Calculated properties

SiSe3 (Cmce)
functional: r2SCAN+rVV10
volume of the unit cell: 3555 Å³
number of atoms in the cell: 128

CaRhZn (Imma)
functional: r2SCAN+SOC
unit-cell volume (Z = 4): 215.0 Å³
volume per atom: 17.92 Å³

CrB2 (R-3m)
functional: GGA-PBEsol
conventional cell volume (hexagonal axes, Z = 6): 138.0 Å³
volume per atom: 7.666 Å³

HfZr3O (Pm-3m)
functional: r2SCAN+rVV10
cell volume (5 atoms): 92.35 Å³

ordered Hg0.25Cd0.75Te (I-42m)
functional: LAK
volume of the unit cell (16 atoms): 601.9 Å³

Mg2La (Fd-3m)
functional: r²SCAN
volume of the conventional unit cell (Z = 8): 676.9 Å³
volume per atom: 28.21 Å³

dolomite-type CdMgC2O6 (R-3)
functional: MACE-MPA-0 (machine-learned potential)
unit-cell volume (hexagonal axes): 322.2 Å³
number of formula units Z: 3

LiTaO2 (P6_3/mmc)
functional: GGA-PBEsol
unit cell volume (Z = 2): 75.43 Å³
volume per atom: 9.429 Å³

Fe2Co5 (R-3m)
functional: r²SCAN
conventional cell volume (hexagonal axes): 235.2 Å³
number of atoms in the cell: 21
volume per atom: 11.20 Å³

RbGeI3 (Pm-3m)
functional: GGA-PBEsol
volume of the conventional unit cell: 195.8 Å³
number of atoms in the cell: 5

CsAuH2 (I4/mcm)
functional: r2SCAN+rVV10
unit cell volume (Z = 4): 342.6 Å³

V6PdGa (Pm-3)
functional: r²SCAN
unit cell volume: 108.8 Å³
number of atoms in the cell: 8
volume per atom: 13.60 Å³

CuHfTiBi3 (Pmm2)
functional: PET-OMAD-S (machine-learned potential)
unit cell volume (6 atoms): 132.1 Å³
volume per atom: 22.02 Å³

TiSi (Cmmm)
functional: WC
volume of the unit cell (4 atoms): 57.17 Å³

Mn4SiC2As (P-6m2)
functional: r²SCAN
remark: not the ground state; doubtful
unit cell volume: 88.17 Å³
number of formula units Z: 1
volume per atom: 11.02 Å³

Cd2Ni3O5 (R-3m)
functional: r2SCAN+U
unit cell volume (hexagonal axes, Z = 3): 318.3 Å³

K2BaAs6 (Pa-3)
functional: HSE06
unit cell volume (36 atoms): 1129 Å³

VMo3N4 (P6_3/mmc)
functional: GGA-PBEsol
volume of the conventional unit cell (16 atoms): 151.7 Å³

CB4Cl6O (R3m)
functional: r2SCAN+D3(BJ)
unit cell volume (hexagonal axes): 767.4 Å³
number of formula units Z: 3

Zr6Cr (R-3)
functional: PET-OMat-S (machine-learned potential)
volume of the conventional unit cell (hexagonal axes): 452.7 Å³
number of atoms in the cell: 21
volume per atom: 21.56 Å³

CrTiHfN3 (P3m1)
functional: SevenNet-l3i5 (machine-learned potential)
unit cell volume: 60.09 Å³
number of atoms in the cell: 6

Nb3TeIBr3Cl3 (P3m1)
functional: r2SCAN+rVV10
cell volume V: 296.4 Å³
number of atoms in the cell: 11

KCuZnTe2 (Cccm)
functional: GGA-PBE
unit cell volume: 568.8 Å³
number of atoms in the cell: 20

SrAu2Ga2Sn (P-3m1)
functional: r²SCAN
conventional cell volume (Z = 1): 135.8 Å³

Sc2CuGeN4 (P-6m2)
functional: GGA-PBE
conventional cell volume: 100.3 Å³
number of atoms in the cell: 8
volume per atom: 12.54 Å³

Cu2SnS3 (Cc)
functional: PET-OMat-S+D3(BJ) (machine-learned potential)
cell volume V (24 atoms): 470.1 Å³

SrZn2AlGe (Fmm2)
functional: PET-OMat-S (machine-learned potential)
cell volume: 420.4 Å³
number of atoms in the cell: 20

MgYAl4 (Immm)
functional: GGA-PBEsol
unit cell volume (Z = 2): 233.6 Å³

ScBiO3 (C2/m)
functional: GGA-PBEsol
cell volume V: 281.3 Å³
number of formula units Z: 4

NaBrO3 (P2_13)
functional: AM05
conventional cell volume (Z = 4): 312.8 Å³
volume per atom: 15.64 Å³

Al (Fm-3m)
functional: r2SCAN+D4
unit-cell volume (4 atoms): 62.84 Å³

Ti4InC2Se (P-6m2)
functional: AM05
conventional cell volume: 110.8 Å³
number of atoms in the cell: 8